{"formula": "cubic ordered Mg0.75Cd0.25S", "sg": "P-43m, no. 215", "xc": "AMSET (r²SCAN's bands fitted to HSE06's, with spin-orbit coupling)", "thermoelectric power from AMSET for 10¹⁹ holes/cm³ at room temperature [uV/K]": 447, "Fröhlich scattering rate for holes in the pristine material at room temperature [per ps]": 110.3}
{"formula": "orthorhombic ZnBe4S5", "sg": "Imm2, no. 44", "case": "temperature: 300, bands: hse06, carriers: holes, doping: 19", "xc": "AMSET (r²SCAN's bands fitted to HSE06's, with spin-orbit coupling)", "thermoelectric power from AMSET for 10¹⁹ holes/cm³ at room temperature [uV/K]": 307, "peak thermoelectric power factor (PF) for holes calculated with AMSET at room temperature [μW/(cm K²)]": 11.0, "p-type zT_max at room temperature for an assumed κ_lat": 0.28}
{"formula": "monoclinic AlPN2", "sg": "Cc, no. 9", "case": "temperature: 300, bands: hse06, carriers: holes, doping: 19", "xc": "AMSET (r²SCAN's bands fitted to HSE06's, with spin-orbit coupling)", "thermoelectric power from AMSET for 10¹⁹ holes/cm³ at room temperature [uV/K]": 257, "peak thermoelectric power factor (PF) for holes calculated with AMSET at room temperature [μW/(cm K²)]": 7.0, "p-type zT_max at room temperature for an assumed κ_lat": 0.19}